First-principles data

r2SCAN shifted to the HSE06 gap+SOC gives Bi₂CuSbO₆ (P2₁/c) a calculated energy difference ΔE (absorption onset minus band gap) of 0.10 eV, an E_onset (direct absorption, α = 10/μm) of 2.92 eV, an α_direct at λ = 589 nm of 0.00 per μm and a limiting efficiency of a 0.5-micrometre-thick solar cell based on the direct absorption spectrum of 10.0 %.
r2SCAN+rVV10 shifted to the HSE06 gap gives α-MoTe₂ a calculated energy difference ΔE (absorption onset minus band gap) of 0.22 eV, an E_onset (direct absorption, α = 10/μm) of 1.59 eV, an α_direct at λ = 589 nm of 29 per μm and a limiting efficiency of a 0.5-micrometre-thick solar cell based on the direct absorption spectrum of 26.5 %.
r2SCAN shifted to the HSE06 gap gives Na₂Y₂SnS₆ (C2/m) a calculated energy difference ΔE (absorption onset minus band gap) of 0.34 eV, an E_onset (direct absorption, α = 10/μm) of 2.87 eV, an α_direct at λ = 589 nm of 0.00 per μm and a limiting efficiency of a 0.5-micrometre-thick solar cell based on the direct absorption spectrum of 7.9 %.
r2SCAN+rVV10 shifted to the HSE06 gap predicts that VS₂I₂ (P1̄) has a calculated energy difference ΔE (absorption onset minus band gap) of 0.11 eV, an E_onset (direct absorption, α = 10/μm) of 2.52 eV, an α_direct at λ = 589 nm of 0.00 per μm and a limiting efficiency of a 0.5-micrometre-thick solar cell based on the direct absorption spectrum of 17.6 %.
r2SCAN shifted to the HSE06 gap gives Tl₃Mn₂PaS₆ (C2/m) a calculated energy difference ΔE (absorption onset minus band gap) of 0.10 eV, an E_onset (direct absorption, α = 10/μm) of 2.18 eV, an α_direct at λ = 589 nm of 5.3 per μm and a limiting efficiency of a 0.5-micrometre-thick solar cell based on the direct absorption spectrum of 22.2 %.
r2SCAN shifted to the HSE06 gap gives CsSi (I4₁/acd) a calculated energy difference ΔE (absorption onset minus band gap) of 0.10 eV, an E_onset (direct absorption, α = 10/μm) of 2.26 eV, an α_direct at λ = 589 nm of 6.8 per μm and a limiting efficiency of a 0.5-micrometre-thick solar cell based on the direct absorption spectrum of 24.6 %.
r2SCAN+rVV10 shifted to the HSE06 gap gives Nb3TeI3Cl4 (P3m1) a calculated energy difference ΔE (absorption onset minus band gap) of 0.02 eV, an E_onset (direct absorption, α = 10/μm) of 1.85 eV, an α_direct at λ = 589 nm of 3.9 per μm and a limiting efficiency of a 0.5-micrometre-thick solar cell based on the direct absorption spectrum of 30.1 %.
r2SCAN+rVV10 shifted to the HSE06 gap gives BaCa₂BiAs (P4mm) a calculated energy difference ΔE (absorption onset minus band gap) of 0.18 eV, an E_onset (direct absorption, α = 10/μm) of 2.33 eV, an α_direct at λ = 589 nm of 4.1 per μm and a limiting efficiency of a 0.5-micrometre-thick solar cell based on the direct absorption spectrum of 21.3 %.
r2SCAN+rVV10 shifted to the HSE06 gap gives C18H10F8 (P-1) a calculated energy difference ΔE (absorption onset minus band gap) of 0.06 eV, an E_onset (direct absorption, α = 10/μm) of 2.78 eV and an α_direct at λ = 589 nm of 0.00 per μm.
r2SCAN shifted to the HSE06 gap predicts that Nd₃RuO₇ (Amm2) (remark: 4f levels left out) has a calculated energy difference ΔE (absorption onset minus band gap) of 0.16 eV, an E_onset (direct absorption, α = 10/μm) of 3.07 eV, an α_direct at λ = 589 nm of 0.00 per μm and a limiting efficiency of a 0.5-micrometre-thick solar cell based on the direct absorption spectrum of 8.7 %.
r2SCAN+rVV10 shifted to the HSE06 gap predicts that CsInBiH (P3m1) has a calculated energy difference ΔE (absorption onset minus band gap) of 0.01 eV, an α_direct at λ = 589 nm of 13 per μm and a limiting efficiency of a 0.5-micrometre-thick solar cell based on the direct absorption spectrum of 12.5 %.
r2SCAN+U shifted to the HSE06 gap predicts that MgCo₅(P₂O₇)₄ (P1̄) has a calculated energy difference ΔE (absorption onset minus band gap) of 0.00 eV, an E_onset (direct absorption, α = 10/μm) of 2.76 eV, an α_direct at λ = 589 nm of 0.48 per μm and a limiting efficiency of a 0.5-micrometre-thick solar cell based on the direct absorption spectrum of 18.4 %.